Computed values

According to r²SCAN+D3(BJ), Sn2TiS2Se4 [P3m1] has a volume of the unit cell (Z = 1) of 215.0 Å³.